- Sr2CaMgO4 (I-4m2, No. 119): HSE06 hybrid DFT (remark: doubtful: it includes the strain energy of another functional's geometry) E_mix (ref. SrCaO2 and SrMgO2, both I41/amd) 26.20 meV atom⁻¹